Computed values

We ran DFT (r2SCAN) on NH₄KI₂ (space group I4₁/amd) and found that its formation energy is -0.8 eV/atom.
We ran DFT (r2SCAN) on Cu₂Zn₃Ga (space group C2/m) and found that its formation energy is -0.1 eV/atom.
We ran r²SCAN+rVV10 on TaNbSe (space group P4/nmm) and found that its formation energy is -0.6 eV/atom.
We ran SCAN+rVV10 on Pt₅Pd (space group Cmmm) (remark: doubtful: it includes the strain energy of another functional's geometry) and found that its formation energy is 0.0 eV/atom.
When Ag₃ZnSn (space group P2₁/m) is calculated with DFT (r2SCAN), the formation energy is 0.0 eV/atom.
We ran DFT (r2SCAN) on Sc2Pd2Al (space group C2/c) and found that its formation energy is -0.8 eV/atom.
We ran DFT (r2SCAN) on Mg2Zn2Al (space group P4/mbm) and found that its formation energy is 0.0 eV/atom.
We ran DFT (r2SCAN) on WRh7 (space group Fm-3m) and found that its formation energy is -0.1 eV/atom.
When CuMgPtO4 (space group Imma) is calculated with r²SCAN+U, the formation energy is -1.4 eV/atom.
When CaBi₂Se₄ (space group Cmcm) is calculated with r²SCAN+rVV10, the formation energy is -0.9 eV/atom.
We ran DFT (r2SCAN) on V₂In (space group I4/mmm) and found that its formation energy is 0.0 eV/atom.
We ran r²SCAN+rVV10 on La₇PtCl₁₂ (space group R3̄) and found that its formation energy is -2.4 eV/atom.
We ran MACE-MPA-0 (machine-learned potential) on MnTlSn (space group I4mm) and found that its formation energy is 0.3 eV/atom.
When CuAlCOCl4 (space group P-1) is calculated with DFT-LDA, the formation energy is -1.2 eV/atom.
We ran DFT (r2SCAN) on Ti3NbNi12 (space group P4/mmm) and found that its formation energy is -0.4 eV/atom.
We ran DFT (r2SCAN) on Ba₄Tc₆O₁₉ (space group I23) and found that its formation energy is -2.1 eV/atom.
When ScSn₂TaO₆ (space group Amm2) is calculated with DFT (r2SCAN), the formation energy is -2.5 eV/atom.
We ran DFT (r2SCAN) on Ta4NbV (space group C2/m) and found that its formation energy is 0.0 eV/atom.
We ran DFT (PBEsol) on In2SnSTe2 (space group P3m1) and found that its formation energy is -0.3 eV/atom.
When Na₂ZnSiTe₄ (space group I4̄2m) is calculated with r²SCAN+rVV10, the formation energy is -0.6 eV/atom.
We ran r²SCAN+rVV10 on Tm₃Ag₃Sb₄ (space group I4̄3d) and found that its formation energy is -0.7 eV/atom.
When SrTiNiAs₂ (space group I4̄m2) is calculated with DFT (r2SCAN), the formation energy is -1.0 eV/atom.
When LaIrSi₃ (space group I4mm) is calculated with DFT (r2SCAN), the formation energy is -0.9 eV/atom.
We ran hybrid DFT (HSE06) on Pb₄GeSn₃ (space group P4̄3m) and found that its formation energy is 0.2 eV/atom.